First-principles data

Al₃NiAg₂Mo₂ [P4mm, #99] was studied in r2SCAN, where its cell volume (Z = 1) equals 120.2 Å³.

Within r2SCAN+rVV10, ZnYAsO [P6₃mc, #186] is found to have a unit-cell volume of 140.2 Å³ and a number of formula units Z of 2.

Within r2SCAN, AlGaCuAu [F4̄3m, #216] is found to have a conventional cell volume (16 atoms) of 240.1 Å³.

Within r2SCAN, Ag₅Zr [P4/mmm, #123] is found to have a volume of the unit cell of 108.4 Å³, a number of formula units Z of 1 and a volume per atom of 18.07 Å³.

Within r2SCAN, Ba3InSn2O9 [P-3m1] is found to have a unit-cell volume (Z = 1) of 218.2 Å³.

TiNb₄CN₄ [P6̄m2, #187] was studied in r2SCAN-L, where its volume of the conventional unit cell (10 atoms) equals 108.3 Å³.

Within r2SCAN, MoW₄TaP₆ [P3m1, #156] is found to have a volume of the unit cell of 201.3 Å³ and a number of atoms in the cell of 12.

Within MACE-MPA-0 (machine-learned potential), zirconium(IV) silicate [Pmc2₁, #26] is found to have a volume of the unit cell (Z = 2) of 215.2 Å³.

Within LAK, Zn₂MgP₂ [P4₂/nmc, #137] is found to have a conventional cell volume (Z = 8) of 790.4 Å³.

Within PBEsol, IrRu [Pmma, #51] is found to have a unit cell volume of 54.71 Å³ and a number of atoms in the cell of 4.

TiSi₂O₆ [C222, #21] was studied in SevenNet-0 (machine-learned potential), where its volume of the unit cell equals 288.7 Å³ and its number of atoms in the cell equals 18.

CuNi [I4₁/amd, #141] was studied in MACE-MPA-0 (machine-learned potential), where its unit cell volume equals 91.10 Å³ and its number of formula units Z equals 4.

Within HSE06, Ni₈RhTa₂ [P1̄, #2] is found to have a unit cell volume of 130.9 Å³ and a number of formula units Z of 1.

Within r2SCAN, Mg₂Rb₃Cl₇ [I4/mmm, #139] is found to have a unit-cell volume of 655.0 Å³ and a number of formula units Z of 2.

Sn₃Si₂GeSe₁₂ [P1, #1] was studied in SevenNet-0 (machine-learned potential), where its volume of the conventional unit cell (Z = 1) equals 541.4 Å³.

Mg5Ga [R32] was studied in PET-MAD-S 1.6 (machine-learned potential), where its unit-cell volume (hexagonal axes) equals 383.3 Å³ and its number of atoms in the cell equals 18.

In₂PAs [P4̄m2, #115] was studied in PBEsol, where its cell volume equals 107.1 Å³ and its number of formula units Z equals 1.

Within r2SCAN, Ga₄Cu₁₅Ge [P4/mmm, #123] is found to have a cell volume of 243.2 Å³, a number of formula units Z of 1 and a volume per atom of 12.16 Å³.

Within LDA, WCs₃O₃F₃ [R3, #146] is found to have a unit cell volume (hexagonal axes) of 598.7 Å³ and a number of formula units Z of 3.

AgPd₄Sr [F4̄3m, #216] was studied in HSE06, where its conventional cell volume equals 447.6 Å³ and its number of atoms in the cell equals 24.

In₂PdLi [Fm3̄m, #225] was studied in PET-OMat-S (machine-learned potential), where its cell volume V equals 290.4 Å³ and its number of formula units Z equals 4.

Within PBEsol+U, tetragonal BaTiO3 [P4mm] (remark: doubtful) is found to have a unit-cell volume (Z = 1) of 63.82 Å³ and a volume per atom of 12.76 Å³.

Within PBEsol, MnHfSi₂ [Pmn2₁, #31] is found to have a unit cell volume of 112.5 Å³, a number of formula units Z of 2 and a volume per atom of 14.06 Å³.

4H diamond (carbon) was studied in PET-OMAD-S (machine-learned potential), where its cell volume (8 atoms) equals 45.02 Å³.

Within r2SCAN+rVV10, PbH2F6 [C2/c] is found to have a unit cell volume (36 atoms) of 391.7 Å³ and a volume per atom of 10.88 Å³.

V₂Ti₂CrO₈ [P1, #1] was studied in r2SCAN+U, where its volume of the unit cell equals 270.1 Å³ and its number of formula units Z equals 2.

Cu₃CaSi₂ [C2/m, #12] was studied in r2SCAN, where its unit-cell volume equals 376.3 Å³, its number of formula units Z equals 4 and its volume per atom equals 15.68 Å³.

Pd₄TiHf [P4₂/mmc, #131] was studied in r2SCAN, where its unit cell volume equals 384.9 Å³ and its number of formula units Z equals 4.

Al₃Ga₃N₅As [Pmm2, #25] was studied in r2SCAN, where its unit cell volume equals 149.2 Å³, its number of formula units Z equals 1 and its volume per atom equals 12.44 Å³.

Within MS2, cubic barium metastannate is found to have a volume of the unit cell of 71.30 Å³ and a number of atoms in the cell of 5.

AuGa2 [Fm-3m] was studied in PET-OMAD-S (machine-learned potential), where its unit cell volume equals 224.8 Å³ and its number of formula units Z equals 4.

Within r2SCAN+rVV10, Ho₂SeS₂ [Immm, #71] is found to have a cell volume of 266.9 Å³ and a number of atoms in the cell of 10.